SrW₄Ge [P6̄m2]
functional: DFT (r2SCAN)
ρ_calc: 12.71 g/cc
signed distance to the hull of all other phases (positive above): 872 meV atom⁻¹
atomisation energy per atom: 5.63 eV atom⁻¹
total density of states (TDOS) at EF: 0.91 per eV per atom

WRh₄Zn₃ [P4/mmm]
functional: DFT (r2SCAN)
ρ_calc: 11.98 g/cc
signed distance to the hull of all other phases (positive above): 14 meV atom⁻¹
atomisation energy per atom: 4.68 eV atom⁻¹
total density of states (TDOS) at EF: 0.28 per eV per atom

NdAsTe [Pnma]
functional: r2SCAN+rVV10
ρ_calc: 7.11 g/cc
signed distance to the hull of all other phases (positive above): -79 meV atom⁻¹

Lu₂H₃As₃O₉ [Pnma]
functional: DFT (r2SCAN)
ρ_calc: 6.02 g/cc
signed distance to the hull of all other phases (positive above): 278 meV atom⁻¹
atomisation energy per atom: 4.69 eV atom⁻¹